DFT results

PBEsol, with the gap widened to HSE06's gives Ca1 K2 O6 P2 (C2/m) a high-frequency dielectric constant with the band gap corrected to the HSE06 value of 2.6 and a static relative permittivity εr with the bandgap opened to match HSE06 of 8.3.

PBEsol, with the gap widened to HSE06's predicts that beryllium telluride (BeTe) (F-43m) has a high-frequency dielectric constant with the band gap corrected to the HSE06 value of 6.8 and a static relative permittivity εr with the bandgap opened to match HSE06 of 7.7.